First-principles data

Compound; Space group; Method; Result
Zr3IrZnNiAl3; P-6; r²SCAN; unit cell volume (9 atoms) 151.6 Å³
Ti2ZrSi2; I4/mmm; MACE-MPA-0 (machine-learned potential); unit cell volume (10 atoms) 165.6 Å³
VCo; Pm-3m; LDA; unit cell volume (Z = 1) 22.53 Å³
B2NAs; #156; rev-vdW-DF2; unit cell volume (12 atoms) 145.3 Å³
KNaSi2O5; #4; r²SCAN; "unit cell volume 263.5 Å³; number of atoms in the cell 18"
SrFe12B6; #166; r²SCAN; "unit cell volume (hexagonal axes) 614.5 Å³; number of atoms in the cell 57"
Ga3AlAs4; #8; r²SCAN; "unit cell volume 365.0 Å³; number of formula units Z 2"
Ga4AsSb3; #38; PET-MAD-S 1.6 (machine-learned potential); "unit cell volume 437.7 Å³; number of formula units Z 2; volume per atom 27.36 Å³"
Al2In2PAsSb2; #42; HSEsol; "unit cell volume 871.4 Å³; number of formula units Z 4"
NaBaCeBiO6; F-43m; r²SCAN; "unit cell volume 633.6 Å³; number of atoms in the cell 40; volume per atom 15.84 Å³"
NbP2; #139; r²SCAN; "unit cell volume 86.34 Å³; number of formula units Z 2; volume per atom 14.39 Å³"
Y6AsPSe4; #12; PBEsol; "unit cell volume (24 atoms) 552.5 Å³; volume per atom 23.02 Å³"
zinc blende HfC; #216; PBEsol; "unit cell volume 124.6 Å³; number of formula units Z 4"
WCrN2; P63/mmc; PBEsol; "unit cell volume (Z = 2) 72.68 Å³; volume per atom 9.085 Å³"
GaN; #166; CHGNet 0.3.0 (machine-learned potential); "unit cell volume (hexagonal axes) 154.9 Å³; number of formula units Z 6"
MnS; #166; PBEsol; unit cell volume (hexagonal axes, 6 atoms) 95.62 Å³
Mn6FeGaSi2; #87; r²SCAN; "unit cell volume 488.0 Å³; number of formula units Z 4; volume per atom 12.20 Å³"
LuYO2Te; P4/nmm; r²SCAN; "unit cell volume 186.3 Å³; number of atoms in the cell 10"
MoSi3C4; #156; PBE; "unit cell volume 90.14 Å³; number of atoms in the cell 8; volume per atom 11.27 Å³"
PbTi2SnO6; R3m; MACE-MPA-0+D3(BJ) (machine-learned potential); "unit cell volume (hexagonal axes) 381.6 Å³; number of atoms in the cell 30"
Li2ScO2F; #164; r²SCAN; "unit cell volume 57.66 Å³; number of formula units Z 1; volume per atom 9.610 Å³"
Y5AgSe8; #82; PBEsol; "unit cell volume 629.2 Å³; number of formula units Z 2; volume per atom 22.47 Å³"
KIn4; #139; BEEF-vdW; "unit cell volume 334.9 Å³; number of atoms in the cell 10"
perovskite KTaO3; -; MACE-MPA-0 (machine-learned potential); "unit cell volume (Z = 1) 65.48 Å³; volume per atom 13.10 Å³"
ordered In0.8Al0.2P0.8As0.2; #44; r²SCAN; unit cell volume (20 atoms) 502.5 Å³
Na2NbAsO6; #155; PBEsol; "unit cell volume (hexagonal axes) 419.9 Å³; number of formula units Z 3"
PtGe2; #58; r2SCAN-L; "unit cell volume 108.7 Å³; number of formula units Z 2"
AgBC4P4; P-43m; PET-OMAD-S (machine-learned potential); "unit cell volume (Z = 1) 274.1 Å³; volume per atom 27.41 Å³"
Sr2InTaO6; #87; MACE-MPA-0 (machine-learned potential); "unit cell volume 278.1 Å³; number of atoms in the cell 20"
ZrS; #129; AM05; unit cell volume (Z = 2) 69.03 Å³
MgP6N12H4; Cmce; r²SCAN; unit cell volume (92 atoms) 877.7 Å³
KGeVCl6; P312; PET-OMat-S (machine-learned potential); "unit cell volume 263.7 Å³; number of atoms in the cell 9"